Simulation summary

formula; space group; functional; result
SnMnAg₂S₄; No. 31; r2SCAN; "⟨V_Bader⟩(Ag) 22.4 Å^3; ⟨V_Bader⟩(Mn) 14.3 Å^3; ⟨V_Bader⟩(Sn) 18.6 Å^3; ⟨V_Bader⟩(S) 27.8 Å^3"
Ru₂LaSb₂; No. 129; r2SCAN; "⟨V_Bader⟩(La) 22.1 Å^3; ⟨V_Bader⟩(Ru) 21.0 Å^3; ⟨V_Bader⟩(Sb) 22.0 Å^3"
C₅H₁₀Ag₂N₄S₂; No. 13; r²SCAN+rVV10; "⟨V_Bader⟩(Ag) 21.5 Å^3; ⟨V_Bader⟩(C) 8.9 Å^3; ⟨V_Bader⟩(N) 15.3 Å^3; ⟨V_Bader⟩(H) 5.3 Å^3; ⟨V_Bader⟩(S) 26.9 Å^3"
Ag₈Y; No. 139; r2SCAN; "⟨V_Bader⟩(Y) 14.7 Å^3; ⟨V_Bader⟩(Ag) 19.1 Å^3"
TiZrSi; No. 129; r2SCAN; "⟨V_Bader⟩(Zr) 15.9 Å^3; ⟨V_Bader⟩(Ti) 12.6 Å^3; ⟨V_Bader⟩(Si) 24.6 Å^3"
Zn₇Ir₅Sr; No. 44; r2SCAN; "⟨V_Bader⟩(Sr) 16.3 Å^3; ⟨V_Bader⟩(Ir) 20.0 Å^3; ⟨V_Bader⟩(Zn) 13.0 Å^3"
Au₈Ca₃Sb₃; No. 12; r2SCAN; "⟨V_Bader⟩(Ca) 14.4 Å^3; ⟨V_Bader⟩(Au) 24.4 Å^3; ⟨V_Bader⟩(Sb) 25.1 Å^3"
FrBaSb; Pnma; r²SCAN+rVV10; "⟨V_Bader⟩(Fr) 47.9 Å^3; ⟨V_Bader⟩(Ba) 33.2 Å^3; ⟨V_Bader⟩(Sb) 63.3 Å^3"
Sn₃Y₂; No. 83; r2SCAN; "⟨V_Bader⟩(Y) 17.6 Å^3; ⟨V_Bader⟩(Sn) 32.5 Å^3"
InFe₄Sb₁₂; No. 204; r2SCAN; "⟨V_Bader⟩(Fe) 13.6 Å^3; ⟨V_Bader⟩(In) 24.3 Å^3; ⟨V_Bader⟩(Sb) 26.4 Å^3"
NiP₃O₉; No. 19; r²SCAN+U; "⟨V_Bader⟩(Ni) 7.5 Å^3; ⟨V_Bader⟩(P) 2.9 Å^3; ⟨V_Bader⟩(O) 14.4 Å^3"
Hg₂Cl₅; No. 15; r²SCAN+rVV10; "⟨V_Bader⟩(Hg) 24.6 Å^3; ⟨V_Bader⟩(Cl) 29.5 Å^3"
InAu₆Mn; No. 123; r2SCAN; "⟨V_Bader⟩(Mn) 11.2 Å^3; ⟨V_Bader⟩(Au) 19.2 Å^3; ⟨V_Bader⟩(In) 15.6 Å^3"
BiAuBr6; P-1; r²SCAN+rVV10; "⟨V_Bader⟩(Bi) 21.3 Å^3; ⟨V_Bader⟩(Au) 23.0 Å^3; ⟨V_Bader⟩(Br) 33.9 Å^3"
C₆H₁₁NO₄; No. 5; r²SCAN+rVV10; "⟨V_Bader⟩(C) 7.1 Å^3; ⟨V_Bader⟩(H) 5.0 Å^3; ⟨V_Bader⟩(O) 16.9 Å^3; ⟨V_Bader⟩(N) 12.4 Å^3"
C₁₈H₂₄I₂; No. 2; r²SCAN+rVV10; "⟨V_Bader⟩(C) 7.3 Å^3; ⟨V_Bader⟩(H) 6.2 Å^3; ⟨V_Bader⟩(I) 44.0 Å^3"
Rh₄MgCa; No. 216; r2SCAN; "⟨V_Bader⟩(Ca) 12.1 Å^3; ⟨V_Bader⟩(Mg) 6.4 Å^3; ⟨V_Bader⟩(Rh) 20.4 Å^3"
TaRu₂Ge; No. 139; r2SCAN; "⟨V_Bader⟩(Ru) 16.2 Å^3; ⟨V_Bader⟩(Ta) 12.5 Å^3; ⟨V_Bader⟩(Ge) 13.6 Å^3"
GaNiScN; No. 129; r2SCAN; "⟨V_Bader⟩(Sc) 10.0 Å^3; ⟨V_Bader⟩(Ni) 12.4 Å^3; ⟨V_Bader⟩(Ga) 15.2 Å^3; ⟨V_Bader⟩(N) 14.2 Å^3"
CuSb3(PO4)6; R3; r2SCAN; "⟨V_Bader⟩(Cu) 7.3 Å^3; ⟨V_Bader⟩(Sb) 8.4 Å^3; ⟨V_Bader⟩(P) 2.8 Å^3; ⟨V_Bader⟩(O) 15.5 Å^3"
RhNi₂Te₆; No. 162; r²SCAN+rVV10; "⟨V_Bader⟩(Ni) 12.6 Å^3; ⟨V_Bader⟩(Rh) 17.8 Å^3; ⟨V_Bader⟩(Te) 27.7 Å^3"
Y3IrAg2; Cmmm; r2SCAN; "⟨V_Bader⟩(Y) 15.9 Å^3; ⟨V_Bader⟩(Ir) 30.9 Å^3; ⟨V_Bader⟩(Ag) 28.0 Å^3"
VS₂O₈; No. 12; r²SCAN+U+rVV10; "⟨V_Bader⟩(V) 7.4 Å^3; ⟨V_Bader⟩(S) 3.6 Å^3; ⟨V_Bader⟩(O) 15.1 Å^3"
LaYGa6; P-6m2; r2SCAN; "⟨V_Bader⟩(La) 22.3 Å^3; ⟨V_Bader⟩(Y) 17.1 Å^3; ⟨V_Bader⟩(Ga) 20.7 Å^3"
NiSeCl; Pmmn; r²SCAN+rVV10; "⟨V_Bader⟩(Ni) 10.1 Å^3; ⟨V_Bader⟩(Se) 22.4 Å^3; ⟨V_Bader⟩(Cl) 25.0 Å^3"
Mg₂Ag₃SbO₆; No. 151; r2SCAN; "⟨V_Bader⟩(Ag) 19.0 Å^3; ⟨V_Bader⟩(Mg) 4.6 Å^3; ⟨V_Bader⟩(Sb) 9.0 Å^3; ⟨V_Bader⟩(O) 13.3 Å^3"
CaYGa; Pnma; r2SCAN; "⟨V_Bader⟩(Ca) 16.1 Å^3; ⟨V_Bader⟩(Y) 20.6 Å^3; ⟨V_Bader⟩(Ga) 44.3 Å^3"
Sn₂PdIrCa; No. 129; r2SCAN; "⟨V_Bader⟩(Ca) 14.9 Å^3; ⟨V_Bader⟩(Ir) 28.8 Å^3; ⟨V_Bader⟩(Pd) 23.3 Å^3; ⟨V_Bader⟩(Sn) 21.7 Å^3"
PaBeRbSe₄; No. 11; r²SCAN+rVV10; "⟨V_Bader⟩(Rb) 28.0 Å^3; ⟨V_Bader⟩(Be) 2.2 Å^3; ⟨V_Bader⟩(Pa) 20.0 Å^3; ⟨V_Bader⟩(Se) 33.6 Å^3"
CuLi₂As; No. 194; r2SCAN; "⟨V_Bader⟩(Li) 3.6 Å^3; ⟨V_Bader⟩(Cu) 19.1 Å^3; ⟨V_Bader⟩(As) 32.9 Å^3"
SnIn₂Ag; No. 123; r2SCAN; "⟨V_Bader⟩(Ag) 20.6 Å^3; ⟨V_Bader⟩(In) 23.1 Å^3; ⟨V_Bader⟩(Sn) 27.5 Å^3"
Ga₄Ni₂La₃; No. 12; r2SCAN; "⟨V_Bader⟩(La) 22.5 Å^3; ⟨V_Bader⟩(Ni) 19.7 Å^3; ⟨V_Bader⟩(Ga) 21.9 Å^3"